Compound & Space group & Functional & Result \\
\hline
monoclinic InTeSe & P2$_{1}$/c & r²SCAN+rVV10 & exfoliation energy 19.9 meV Å⁻² \\
trigonal ZrMo$_{2}$O$_{8}$ & P-3m1 & optB86b-vdW & exfoliation energy 28.8 meV Å⁻² \\
monoclinic EuUI$_{6}$ & C2/c & r²SCAN+rVV10 & exfoliation energy 10.6 meV Å⁻²; energy of exfoliation 68 meV/atom; exfoliation energy relative to a lower-energy bulk stacking 11.2 meV Å⁻² \\
trigonal CuNb$_{2}$Se$_{4}$ & P3m1 & r²SCAN+rVV10 & exfoliation energy 25.0 meV Å⁻²; energy of exfoliation 38 meV/atom; exfoliation energy relative to a lower-energy bulk stacking 26.7 meV Å⁻²; monolayer DOS at E$_{F}$ 0.42 per eV per atom; ΔV$_{vac}$ across the monolayer 0.12 eV \\
orthorhombic Ba$_{3}$Au & Cmcm & r²SCAN+rVV10 & exfoliation energy 42.3 meV Å⁻²; energy of exfoliation 268 meV/atom; monolayer DOS at E$_{F}$ 0.74 per eV per atom; single-layer work function Φ 2.59 eV; net magnetisation M of the isolated layer 0.37 μB per formula unit \\
monoclinic Nb$_{2}$Te$_{6}$I & P2$_{1}$/c & r²SCAN+rVV10 & exfoliation energy 20.1 meV Å⁻²; energy of exfoliation 93 meV/atom; monolayer IP 5.00 eV \\
monoclinic NiMn$_{2}$O$_{6}$ & C2/m & r²SCAN+U+rVV10 & exfoliation energy 21.7 meV Å⁻²; energy of exfoliation 50 meV/atom; monolayer IP 8.93 eV; monolayer electron affinity 6.81 eV \\
orthorhombic Ba$_{2}$CaRh & Immm & r²SCAN+rVV10 & exfoliation energy 31.2 meV Å⁻²; energy of exfoliation 200 meV/atom; monolayer DOS at E$_{F}$ 0.27 per eV per atom; single-layer work function Φ 2.18 eV; geometric thickness of one layer (without vdW radii) 4.04 Å \\
Bi(HSeO3)(SeO3) & Cmc21 & r²SCAN+rVV10 & exfoliation energy 9.8 meV Å⁻²; energy of exfoliation 19 meV/atom; exfoliation energy relative to a lower-energy bulk stacking 11.4 meV Å⁻² \\
rhombohedral Na$_{2}$ReBr$_{6}$ & R-3 & r²SCAN+rVV10 & exfoliation energy 11.7 meV Å⁻²; energy of exfoliation 56 meV/atom; monolayer IP 6.85 eV \\
LiSc2Te4 & R-3m & r²SCAN+rVV10 & exfoliation energy 22.4 meV Å⁻²; E$_{exf}$ (no vdW term) 7.6 meV Å⁻² \\
TlSrTeBr & R3m & r²SCAN+rVV10 & exfoliation energy 17.3 meV Å⁻²; energy of exfoliation 80 meV/atom; ΔV$_{vac}$ across the monolayer 1.27 eV; geometric thickness of one layer (without vdW radii) 5.34 Å \\
orthorhombic NaTl$_{2}$TaS$_{4}$ & Pmn2$_{1}$ & r²SCAN+rVV10 & exfoliation energy 17.5 meV Å⁻²; energy of exfoliation 55 meV/atom; exfoliation energy relative to a lower-energy bulk stacking 22.6 meV Å⁻² \\
MnPt2Se6 & C2/m & r²SCAN+rVV10 & exfoliation energy 20.25 meV Å⁻² \\
monoclinic Pt$_{2}$RhS$_{6}$ & C2/m & r²SCAN+rVV10 & exfoliation energy 29.1 meV Å⁻²; energy of exfoliation 104 meV/atom; exfoliation energy relative to a lower-energy bulk stacking 39.8 meV Å⁻²; monolayer DOS at E$_{F}$ 0.60 per eV per atom \\
triclinic C$_{12}$H$_{10}$CoN$_{8}$ & P-1 & r²SCAN+rVV10 & exfoliation energy 12.1 meV Å⁻²; energy of exfoliation 13 meV/atom; monolayer IP 4.06 eV; monolayer electron affinity 2.74 eV \\